Computed values

We ran DFT-r2SCAN on NbTa2Ti (#216) and found that its E above hull is 59 meV per atom, its E_coh per atom is 6.70 eV per atom, its density of states at the Fermi level is 1.41 per eV per atom, its band value of the electronic specific heat coefficient is 13.28 mJ/(mol K²), its calculated density is 11.68 g/cm³ and its ΔE_f with SOC is 0.051 eV per atom.
When BiTi2Se (#14) is calculated with DFT-r2SCAN, the E above hull is 42 meV per atom, the E_coh per atom is 4.26 eV per atom, the density of states at the Fermi level is 0.25 per eV per atom, the band value of the electronic specific heat coefficient is 2.36 mJ/(mol K²), the calculated density is 7.73 g/cm³ and the ΔE_f with SOC is -0.704 eV per atom.